First-principles data

formula & symmetry & system & functional & remark & result \\
\hline
BaCuScS₃ & Cmcm, no. 63 & - & PBEsol & - & mean width of the phonons, as a share of their frequency, at 300 K by the Boltzmann equation in PBEsol 2.0 %; lattice thermal conductivity in PBEsol at 300 K in the worst direction 2.49 W/(m K); ratio of the lattice thermal conductivity in PBEsol at 300 K in the best direction to that in the worst 1.9; lattice thermal conductivity in its best direction at 300 K by the Boltzmann equation in PBEsol 4.63 W/(m K); free path beyond which half of the heat is carried at 300 K by the Boltzmann equation in PBEsol 15.0 nm; mean lattice thermal conductivity with one isotope of each element at 300 K by the Boltzmann equation in PBEsol 3.40 W/(m K) \\
Tl₂Te₃ & C2/c, no. 15 & temperature: 300 & Boltzmann equation in PBEsol & relaxed again to a volume 8% smaller than its try's & mean width of the phonons, as a share of their frequency, at 300 K by the Boltzmann equation in PBEsol 12.4 % \\